According to r²SCAN, Au<sub>2</sub>YSi<sub>2</sub> (No. 139) has a phonon energy at 50% accumulation of the 77 K electrical resistivity of 8.5 meV. At the r²SCAN level, Y<sub>6</sub>S<sub>5</sub> (No. 12) shows a phonon energy at 50% accumulation of the 77 K electrical resistivity of 14 meV. According to PBEsol + SOC, Ca2PdPt2 (Immm) has a phonon energy at 50% accumulation of the 77 K electrical resistivity of 10 meV. According to PBEsol + SOC, NiAs-type SnPt (No. 194) has a phonon energy at 50% accumulation of the 77 K electrical resistivity of 8.1 meV. According to r²SCAN, AlCuPt<sub>2</sub> (No. 123) has a phonon energy at 50% accumulation of the 77 K electrical resistivity of 8.9 meV. According to r²SCAN, HfGe (No. 225) has a phonon energy at 50% accumulation of the 77 K electrical resistivity of 10 meV. At the r²SCAN level, MgEr<sub>2</sub>Ge<sub>2</sub> (No. 127) shows a phonon energy at 50% accumulation of the 77 K electrical resistivity of 15 meV. At the r²SCAN level, Zn<sub>3</sub>Sc<sub>3</sub>N (No. 227) shows a phonon energy at 50% accumulation of the 77 K electrical resistivity of 20 meV.